Formula; Symmetry; Functional; Remark; Total magnetic moment [μB/formula unit]
CaLa₂Cu; P4mm; r2SCAN meta-GGA; -; 0.6
ScMnNiPt; F4̄3m; MS2; another spin order may be lower; 5.14
RbPbI3; Cmcm; r²SCAN+rVV10; -; 0.00
HgBa₂FeO₄; P4/mmm; DFT (PBEsol); another spin order may be lower; 3.29
Bi₃RuO₇; C222₁; r2SCAN meta-GGA; -; 0.00
TiNbSi; I4/mmm; r2SCAN meta-GGA; the magnetic order is undecided; 0.47
Nb₃Co₂PtSi₃; P3m1; PBEsol+SOC; another spin order may be lower; 0.72
Na6ZnZr3Si2O8(PO4)4; P1; r²SCAN+rVV10; -; 0.00
IrCo3; Pm-3m; DFT (PBEsol); doubtful; 5.15
SCl₂; P2₁2₁2₁; r²SCAN+D4; -; 0.00
CuMn2InTe4; I-42m; r²SCAN+rVV10; -; 0.00
Au₂ScRuO₆; Pmma; r2SCAN meta-GGA; the magnetic order is undecided; 1.01
TiNi₃; R3̄m; r2SCAN meta-GGA; -; 0.00
Zn₂Ta₂NF₁₁; Cmme; HSE06 hybrid DFT; -; 0.00
Li₃VO₄; I4̄2m; DFT (PBEsol); -; 0.00
KLiSiF6; F-43m; DFT (PBE); -; 0.00